First-principles data

Calculations on Ir₇Os (Fm-3m, cubic) with PBEsol yield a volume of the conventional unit cell (32 atoms) of 448.7 Å³ and a volume per atom of 14.02 Å³. With PBEsol, we obtain for ZnAg₂GeS₄ (I-42m, tetragonal) a volume of the conventional unit cell of 333.7 Å³, a number of formula units Z of 2 and a volume per atom of 20.85 Å³. With PBEsol, we obtain for TlZnScC₂ (P-4m2, tetragonal) a volume of the conventional unit cell of 80.50 Å³ and a number of formula units Z of 1. Calculations on Rh₂YH₆ (C2/m, monoclinic) with r2SCAN yield a volume of the conventional unit cell of 161.5 Å³, a number of formula units Z of 2 and a volume per atom of 8.970 Å³. With MS-B86bl, we obtain for LaTi2PdIr (I4mm) a volume of the conventional unit cell (Z = 2) of 203.3 Å³. Calculations on TiRhAs (F-43m) with r2SCAN yield a volume of the conventional unit cell (Z = 4) of 201.2 Å³. With LDA, we obtain for Zr3SnO8 (P-43m) a volume of the conventional unit cell of 130.5 Å³, a number of atoms in the cell of 12 and a volume per atom of 10.87 Å³. With LDA, we obtain for Co₄Ru₃ (C2/m, monoclinic) a volume of the conventional unit cell of 157.0 Å³, a number of atoms in the cell of 14 and a volume per atom of 11.22 Å³.